Calculated properties

InGa2Al3As6 (P3m1) | GFN1-xTB (tight binding) | conventional cell volume (Z = 1) 275.3 Å³
Bi2PdO2S2 (Immm) | DFT-HSE06 | conventional cell volume (14 atoms) 254.4 Å³